DFT results

r2SCAN meta-GGA predicts that Ba2PtAuAl4 in Amm2 has an elastic constant (C44) of 16.9 GPa, an elastic constant (C55) of 23.9 GPa and an elastic constant (C66) of 54.9 GPa.

r2SCAN+D3(BJ) gives Sn3GeS2Se6 in P3m1 (+2.4% uniaxial strain along [1-100]) a lowest optical phonon at the zone centre (negative if imaginary) of 15.66 cm⁻¹.

r2SCAN meta-GGA gives YPdPtAg in Pmmm, orthorhombic an electrons per atom (filled shells, Ag 4d) of 9.7 and a band centre from the Fermi level (filled shells, Ag 4d) of -5.61 eV.

r2SCAN+rVV10 gives NaCaTmS3 in Imm2, orthorhombic a formation energy of -2.3 eV/atom.

HSE06 + spin-orbit coupling predicts that p-type conduction in Ca2PdF6 in Cmce, orthorhombic (remark: The holes are so heavy that they may hop rather than move in bands, which the calculation assumes) has a Seebeck coefficient at 300 K (doping 1e+18 per cm³) of 800 μV/K, a Seebeck coefficient at 300 K (doping 1e+19 per cm³) of 601 μV/K, a Seebeck coefficient at 300 K (doping 1e+20 per cm³) of 403 μV/K and a Seebeck coefficient at 300 K (doping 1e+21 per cm³) of 202 μV/K.

r2SCAN meta-GGA gives La4CoCd in F-43m, cubic a mean Bader charge (La) of 0.72 e, a mean Bader charge (Co) of -1.65 e and a mean Bader charge (Cd) of -1.11 e.

r2SCAN meta-GGA predicts that Ti3Pt2Ga4 in C2/m has a nearest neighbours (Pt–Ga) of 2.51 Å and a nearest neighbours (Ti–Ga) of 2.72 Å.

r2SCAN meta-GGA predicts that Li5CmO5 in C2/m, monoclinic has a mean Bader basin volume (Li) of 3.4 Å³, a mean Bader basin volume (Cm) of 14.0 Å³ and a mean Bader basin volume (O) of 17.6 Å³.

r2SCAN with HSE06 band edges predicts that GaAs(110) with a Na overlayer (remark: this method failed a lab check: a barrier's change between two contacts on one III–V crystal; this method failed a lab check: a barrier's change between two nitrides or other such compounds on Si or Ge) has an electron barrier of 0.59 eV and a hole barrier of 0.63 eV.

r2SCAN meta-GGA predicts that Ca2Rh2Ge in C2/c, monoclinic has a plasma frequency of 2.50 eV, a rms Fermi velocity of 3.47 ×10⁵ m/s, a resistivity times mean free path of 29.2 ×10⁻¹⁶ Ω m², a lowest plasma frequency of 1.95 eV, a highest plasma frequency of 3.30 eV and a resistivity times mean free path along best axis of 17.6 ×10⁻¹⁶ Ω m².

r2SCAN meta-GGA predicts that zinc orthotitanate in C2, monoclinic has an energy above hull of 17 meV/atom, a cohesive energy of 5.07 eV/atom and a density of 5.34 g/cm³. When Zn2TiO4 (spinel, Fd-3m) is measured, the density is 5.12 g/cm³.

r2SCAN+rVV10 gives Ir2VO7 in P21/c (remark: the magnetic order is undecided) a largest atomic moment of 0.12 μB, a magnetisation of 0.04 T, a size of the spin polarisation at Fermi level of 3 % and a lead of parallel spins over the best other order of 2 meV per magnetic atom.